1. defect stannite HgIn$_{2}$Te$_{4}$: r2SCAN+rVV10 unit cell volume (14 atoms) 489.4 Å³
2. C$_{2}$IrLa [Amm2]: DFT-r2SCAN unit cell volume 121.6 Å³, number of atoms in the cell 8